According to DFT-PBEsol, Ti2Co2NiCuIn2 (space group P4/nmm) has a volume per atom of 13.9 Å³/atom.